DFT results

V₂Pt₃Zn (space group P4/mmm) was studied in DFT-PBEsol, where its unit cell volume equals 83.15 Å³ and its number of atoms in the cell equals 6.